Simulation summary

When orthorhombic Y$_2$Zn$_3$Ge in Pmm2, No. 25 is calculated with DFT (r2SCAN), the interband part of Im ε(ω) at a photon energy of 3 eV is 8.2 and the interband part of Im ε(ω) at a photon energy of 5 eV is 10.